DFT results

compound & space group & functional & result \\
\hline
orthorhombic MoCo$_{3}$N$_{4}$ & Pmn2$_{1}$ & PBEsol & unit cell volume (16 atoms) 155.3 Å³ \\
Hg3SeS2 & Pnma & r²SCAN+rVV10 & unit-cell volume 648.5 Å³; number of atoms in the cell 24 \\
orthorhombic TiSi$_{2}$C$_{3}$ & Imm2 & rev-vdW-DF2 & unit-cell volume (12 atoms) 136.0 Å³; volume per atom 11.34 Å³ \\
tetragonal MoLu$_{2}$O$_{6}$ & I-42m & r2SCAN & conventional cell volume (Z = 2) 244.4 Å³ \\
triclinic Ag$_{2}$SrGeS$_{3}$Se & P1 & HISS & unit cell volume 187.2 Å³; number of atoms in the cell 8 \\
cubic ScRb$_{2}$CsF$_{6}$ & Fm-3m & PBEsol & unit cell volume 855.3 Å³; number of formula units Z 4 \\
NaCdMoF6 & P-31c & r²SCAN+U & unit cell volume (18 atoms) 251.1 Å³ \\
CdI2-type silicon disulfide & - & HSE06+D3 & volume of the conventional unit cell (Z = 1) 54.84 Å³ \\
FeCrO2 & R-3m & r²SCAN+U & cell volume (hexagonal axes, Z = 3) 136.7 Å³ \\
Al2B4N5Sb & Amm2 & PBE+D3(BJ) & volume of the conventional unit cell 316.9 Å³; number of atoms in the cell 24 \\
tetragonal Au$_{2}$PtY & I-4m2 & r2SCAN & unit cell volume (Z = 2) 149.6 Å³ \\
hexagonal CaBaAs$_{2}$ & P-62m & r2SCAN & volume of the conventional unit cell (12 atoms) 377.8 Å³ \\